| crystal | symmetry | functional | unit-cell volume [Å³] | number of formula units Z | volume per atom [Å³] |
|---|---|---|---|---|---|
| ZnSc₈Hf₄Zr₂N₁₅ | I4/m | r2SCAN meta-GGA | 687.0 | 2 | 11.45 |